DFT results

We ran r²SCAN with HSE06's shift on amorphous germanium-silicon-antimony-tellurium (47 at.% Ge, 13 at.% Si, 9 at.% Sb and 31 at.% Te) (remark: a learned potential made the glass; this method failed a lab check: Tauc gap, between like materials) and found that its computed Tauc band gap is 0.450 eV. We ran r2SCAN meta-GGA on B$_4$PbS$_7$ (Pmn2$_1$, no. 31) and found that its mean net atomic charge of Pb from Bader analysis is 1.15 e, its mean net atomic charge of B from Bader analysis is 1.61 e and its mean net atomic charge of S from Bader analysis is -1.08 e. We ran r2SCAN meta-GGA on a (130)-oriented surface of CGeTi$_3$ (Cmcm, no. 63) (top layer Ge, then 3 Ti) and found that its Ge surface-atom displacement along the outward normal, referenced to the slab center is 0.12 Å. We ran r²SCAN, of the electrons alone, at long wavelengths on aluminate sodalite Al$_6$O$_{12}$SeSr$_4$ and found that its RI is 1.660 and its refractive index anisotropy (Δn) is 0.000. When Ca$_2$Mo$_3$O$_8$ (P-1, no. 2) (at 600 K) is calculated with r²SCAN+U, the phonon frequency at 50% of cumulative κ$_{lat}$ (grain size 100 nm) is 83 cm-1 and the phonon frequency at 90% of cumulative κ$_{lat}$ (grain size 100 nm) is 241 cm-1. When Al$_4$AsP$_2$Sb (P3m1, no. 156) (on the lattice of Ga4P2AsSb) is calculated with HSE06 hybrid DFT, the computed E$_g$ (direct) is 1.165 eV. When Pt on the Si site (site 4 of 5) in 15R-CSi (1 in 35) is calculated with DFT (PBEsol) (remark: doubtful: the moment doesn't fit the electron count, so bands are partly filled on this k-mesh), the net spin magnetization integrated over the cell is 1.556 μB and the largest local spin magnetic moment μ$_{spin}$ is 0.301 μB. When Ba$_3$Ca$_2$Sr$_3$ (Immm, no. 71) is calculated with r2SCAN meta-GGA, the shear modulus of elasticity is 4.9 GPa, the Young's modulus (Y) is 12.8 GPa, the Poisson's ratio σ is 0.31, the ρ is 2.76 g/cc, the bulk modulus B is 11.2 GPa and the universal elastic anisotropy (A$_U$) is 6.0. When the Ti$_3$C$_2$Cl$_2$–monolayer WSe$_2$ interface is calculated with r²SCAN+rVV10 with HSE06 band edges (remark: this method failed a lab check: a barrier's change between two contacts, against spectra), the n-SBH is 1.111 eV and the p-SBH is 0.638 eV. In experiments on CrO6Sc3 (R-3), a = 8.82, c = 10.22 Å. When CrO$_6$Sc$_3$ (R-3, no. 148) is calculated with AM05, the lattice parameter a is 8.735 Å and the lattice parameter c is 10.162 Å. We ran HSE06 hybrid DFT on Ag$_3$FO$_4$S (P-43m, no. 215) and found that its computed E$_g$ (direct) is 3.755 eV. We ran r2SCAN meta-GGA on GaPtTa$_6$ (Pm-3, no. 200) and found that its volume per atom is 17 Å³/atom. When Na$_6$O$_5$Sn (I4mm, no. 107) is calculated with r2SCAN meta-GGA, the conduction-band density-of-states effective mass is 0.36 m0, the effective DOS N$_c$ (T = 300 K) is 5.4e+18 cm⁻³, the energy difference between the first and second conduction bands is 3.88 eV, the effective mass of holes is 4.2 m0, the density-of-states mass m$_d$* for holes is 4.1 m0 and the effective density of states in the valence band at 300 K is 2.1e+20 cm⁻³. We ran r²SCAN+rVV10 on Mg(HSeO$_3$)$_2$·4H$_2$O (C2/c, no. 15) and found that its vibrational contribution to the free energy at 50 K is 175 meV atom⁻¹, its vibrational contribution to the free energy at 100 K is 174 meV atom⁻¹, its vibrational contribution to the free energy at 200 K is 166 meV atom⁻¹, its vibrational contribution to the free energy at 298 K is 154 meV atom⁻¹, its vibrational contribution to the free energy at 600 K is 91 meV atom⁻¹ and its vibrational contribution to the free energy at 1000 K is -37 meV atom⁻¹. We ran r²SCAN+rVV10 on Bi$_2$O$_2$Se (112) (I4/mmm) with a Ru (10-10) (P6$_3$/mmc) overlayer and found that its closest atomic contact across the interface is 2.17 Å. When n-type carriers in CaO$_2$Zn (P3$_1$21, no. 152) is calculated with r²SCAN + SOC, the (PF/τ)_max (300 K) is 2.6 ×10¹⁰ W/(m K² s), the (PF/τ)_max (600 K) is 7.3 ×10¹⁰ W/(m K² s) and the (PF/τ)_max (900 K) is 13 ×10¹⁰ W/(m K² s).